With r2SCAN with HSE06 band edges, we obtain for an O monovacancy (VO) in TaO(PO₄) [Pnma] (4a site (0, 0, 0), most favorable growth conditions for the defect) (remark: further charges may be stable; By its imaginary polar vibration the perfect crystal would distort at 0 K, and these numbers are for the undistorted form) a formation energy with Fermi level in mid gap of 0.08 eV.
With hybrid DFT (HSE06), we obtain for CaIrSn [P4/nmm] (ε_biax = +3% in the (001) plane) a density of states within about 0.2 eV of the Fermi level of 0.386 states/eV per atom, an energy relative to the unstrained cell of 22.55 meV/atom and a mean in-plane stress, positive in tension of 4.954 GPa.
With DFT (r2SCAN), we obtain for HfZr₂NiPd₃As₄ [Pm] a mean Bader basin volume (Hf) of 13.7 Å³, a mean Bader basin volume (Zr) of 14.0 Å³, a mean Bader basin volume (Ni) of 13.2 Å³, a mean Bader basin volume (Pd) of 18.4 Å³ and a mean Bader basin volume (As) of 21.1 Å³.
Calculations on LaCeCu₂O₂Se₂ [P4mm] with DFT (r2SCAN) yield an electron mass (in the ab plane) of 0.87 m_e.
Calculations on C2/c Cu6Sn5(100) on P-4m2 AlInAs2(100) [zincblende (110)] with r2SCAN+rVV10 with HSE06 band edges (remark: this method failed a lab check: a barrier's change between two metals on one substrate) yield an electron barrier of 0.58 eV and a hole barrier of 0.82 eV.
Calculations on Cd₂SbAsS₄Br₂ [Cm] with r2SCAN+rVV10+SOC yield a hole mass (harmonic mean over directions) of 1.072 m_e.
Calculations on RbNd₂CuSeS₃ [Cmcm] with r2SCAN+rVV10 yield a formation energy of -1.86 eV/atom.
With r2SCAN+rVV10, we obtain for non-crystalline Si₀.₆₄C₀.₁₁H₀.₂₅ (2.160 g/cc) (remark: a learned potential made the glass; the alloy has partly unmixed) a harmonic heat capacity (500 K) of 0.995 J/(g K) and a harmonic heat capacity (600 K) of 1.04 J/(g K).
Calculations on RuP₄ [P2₁/c] (temperature: 600, bands: hse06, carriers: holes, doping: 19) with AMSET without the carriers' screening of phonons (r2SCAN's bands fitted to HSE06's, with spin-orbit coupling) yield a mobility of holes at 600 K by AMSET of 114 cm²/(V s), a mobility of holes at 600 K by AMSET along the second-best axis of 96 cm²/(V s), a share of polar phonons in the pure crystal's scattering of holes at 600 K of 95 %, a rate at which polar phonons scatter holes in the pure crystal at 600 K of 26.5 per ps, a mobility with 10¹⁹ holes per cm³ at 600 K by AMSET of 76 cm²/(V s) and a conductivity with 10¹⁹ holes per cm³ at 600 K by AMSET of 122 S/cm.
With hybrid DFT (HSE06), we obtain for a slab model of the (100) surface of CaSn₄Se₆ (around 9 Å in thickness, indices relative to the ordered structure's axes, outermost Se exchanged for Te) a work function of 4.98 eV.
Calculations on Ba₃In₂WO₉ [Immm] with hybrid DFT (HSE06) yield a calculated least direct gap of 3.87 eV, a calculated band gap with spin-orbit coupling of 3.78 eV and a calculated least direct gap with spin-orbit coupling of 3.84 eV.
Calculations on Cmcm ZrSi(111) on R3c ZnSnO3(11-20) with r2SCAN+rVV10 (remark: this method failed a lab check: work of separation) yield a work of separation of 2.55 J/m².